Computed values

We ran LAK on delta-Pd2Al3 and found that its conventional cell volume (Z = 1) is 81.88 Å³.

We ran EAM (force field) on dhcp aluminium and found that its conventional cell volume is 66.87 Å³, its number of atoms in the cell is 4 and its volume per atom is 16.72 Å³.

When Ga4AlPSb4 (R3m) is calculated with HISS, the conventional cell volume (hexagonal axes, 30 atoms) is 802.1 Å³.

We ran PET-MAD-S 1.6 (machine-learned potential) on hafnium titanium zirconium oxide (Hf2TiZrO8) (Amm2) and found that its conventional cell volume is 261.8 Å³ and its number of atoms in the cell is 24.

When w-boron nitride (P63mc) is calculated with GFN1-xTB (tight binding), the conventional cell volume (4 atoms) is 23.63 Å³ and the volume per atom is 5.907 Å³.

When tin lanthanum niobium oxide (Sn2LaNbO6) (P4/mmm) is calculated with PBE, the conventional cell volume is 164.1 Å³ and the number of atoms in the cell is 10.

When the Ni-Rh-Pt compound NiRhPt2 (P4/mmm) is calculated with r²SCAN, the conventional cell volume (4 atoms) is 55.64 Å³ and the volume per atom is 13.91 Å³.

When Ca2Pd4GeSi3 (P-4m2) is calculated with r²SCAN, the conventional cell volume is 177.8 Å³, the number of formula units Z is 1 and the volume per atom is 17.78 Å³.

When sodium barium copper sulfide (NaBa2Cu3S5) (C2/m) is calculated with LDA, the conventional cell volume (Z = 4) is 869.0 Å³ and the volume per atom is 19.75 Å³.

When cadmoselite (cadmium(II) selenide) is calculated with mBEEF, the conventional cell volume is 117.3 Å³, the number of formula units Z is 2 and the volume per atom is 29.33 Å³.

When wurtzite zinc monoxide is calculated with PET-MAD-S 1.6 (machine-learned potential), the conventional cell volume is 47.22 Å³ and the number of atoms in the cell is 4.

When TaNiB (Cmcm) is calculated with r²SCAN, the conventional cell volume (Z = 4) is 131.7 Å³ and the volume per atom is 10.98 Å³.

When Ca3Mg6BiSb2As3 (P31m) is calculated with BEEF-vdW, the conventional cell volume (15 atoms) is 404.2 Å³.

When CaSiF6 (Fm-3m) is calculated with SevenNet-0 (machine-learned potential), the conventional cell volume (32 atoms) is 507.7 Å³.

When NaLiHfF6 (P312) is calculated with r²SCAN, the conventional cell volume (9 atoms) is 110.3 Å³.

When TaMo2S6 (Cm) is calculated with r²SCAN, the conventional cell volume is 346.0 Å³ and the number of formula units Z is 2.

When PbSe (P63/mmc) is calculated with rVV10, the conventional cell volume (4 atoms) is 147.5 Å³.

When CoNi3Cu4 (P-4m2) is calculated with PBEsol, the conventional cell volume (8 atoms) is 86.66 Å³ and the volume per atom is 10.83 Å³.

When lanthanum palladium phosphide (LaPd5P) (P4/mmm) is calculated with optB88-vdW, the conventional cell volume (Z = 1) is 124.5 Å³.

When palladium platinum silver sulfide (PdPtAgS3) (C2/m) is calculated with PBEsol, the conventional cell volume is 428.3 Å³ and the number of atoms in the cell is 24.

When titanium tin platinum selenide (Ti2SnPtSe8) (P2/m) is calculated with rev-vdW-DF2, the conventional cell volume is 276.9 Å³ and the number of formula units Z is 1.

When kesterite Cu2ZnGeS4 (I-4) is calculated with revTPSS, the conventional cell volume is 298.6 Å³, the number of formula units Z is 2 and the volume per atom is 18.66 Å³.

When Nb2Re2S7Te (Pm) is calculated with r2SCAN+D3(BJ), the conventional cell volume (12 atoms) is 230.9 Å³ and the volume per atom is 19.24 Å³.

We ran PBE+D3(BJ) on zinc tin nitride (R3m) and found that its conventional cell volume (hexagonal axes, Z = 3) is 164.8 Å³.

When HfSi3O8 (C2/m) is calculated with SevenNet-0 (machine-learned potential), the conventional cell volume (24 atoms) is 218.3 Å³.

We ran PBE0 on strontium ruthenium cadmium hydride (SrRuCdH6) (R3m) and found that its conventional cell volume (hexagonal axes, 27 atoms) is 301.1 Å³.

We ran r²SCAN on RbNa2BN2 (I4/mmm) and found that its conventional cell volume (Z = 2) is 188.8 Å³ and its volume per atom is 15.73 Å³.

When the Pt-Ag-Zn compound Pt2AgZn (P4/mmm) is calculated with AM05, the conventional cell volume (Z = 1) is 59.09 Å³.

When Bi2V2O7 (Cc) is calculated with r2SCAN+U, the conventional cell volume (Z = 4) is 565.0 Å³.

We ran PET-OMAD-S (machine-learned potential) on ScGe2NbTe8 (Cm) and found that its conventional cell volume is 661.6 Å³, its number of formula units Z is 2 and its volume per atom is 27.57 Å³.

We ran AM05 on SnGe2O6 (C222) and found that its conventional cell volume (18 atoms) is 330.0 Å³.

We ran SCAN on K3SeF (Pm-3m) and found that its conventional cell volume is 130.2 Å³, its number of atoms in the cell is 5 and its volume per atom is 26.03 Å³.